Simulation summary

Calculations on Cr5Rh in P4/mmm with LDA (VWN) (remark: doubtful) yield a net moment of 2.57 μB/formula unit.
With r²SCAN+U, we obtain for Ca2CoFeO6 in R-3 a net moment of 7.0 μB/formula unit.
With r2SCAN meta-GGA, we obtain for Ta36AuSi17C18 in R3m a total spin moment per formula unit of 0.00 μB.
Calculations on Na2NiO2 in Cmc2_1 with DFT (PBE) yield a magnetic moment of 0.00 μB/formula unit.
With PBE0, we obtain for FeI2 in P-3m1 (remark: in its own antiferromagnetic order) a magnetic moment of 0.00 μB/formula unit.
With r²SCAN+rVV10, we obtain for PdZrF8 in Pc a total magnetic moment per formula unit of 0.00 Bohr magnetons.
Calculations on HfSnWSe6 in P21/m with r²SCAN+rVV10 yield a magnetic moment of 0.00 μB/formula unit.
With r2SCAN meta-GGA, we obtain for Ba2Zn5Ga3 in Amm2 a total magnetic moment per formula unit of 0.00 Bohr magnetons.